First-principles data

Calculations on Hf3Sb2S3 [P-62m] with PET-MAD-S 1.6 (machine-learned potential) yield a volume of the unit cell of 186.3 Å³ and a number of formula units Z of 1.
Calculations on CuHg2InTe4 [I-42m] with PET-OMAD-S (machine-learned potential) yield a volume of the unit cell (Z = 2) of 513.6 Å³.
With GGA-PBE, we obtain for Mn3Pd9B5 [P-62m] a volume of the unit cell (Z = 1) of 214.9 Å³.
With rev-vdW-DF2, we obtain for Na2TeO3 [No. 14] a volume of the unit cell of 346.8 Å³, a number of atoms in the cell of 24 and a volume per atom of 14.45 Å³.